Compound & Symmetry & Method & Result \\
\hline
In$_{8}$TeS$_{2}$Se$_{5}$ & #6 & MACE-MPA-0+D3(BJ) (machine-learned potential) & conventional cell volume (16 atoms) 479.1 Å³ \\
Ag2PbTiS2Se2 & C2 & PET-MAD-S 1.6 (machine-learned potential) & volume of the unit cell (Z = 2) 394.1 Å³ \\
WCo$_{2}$ & #12 & DFT-PBEsol & unit cell volume (12 atoms) 141.3 Å³ \\
TlAuI2 & C2/m & DFT (r2SCAN) & conventional cell volume 337.7 Å³; number of atoms in the cell 8 \\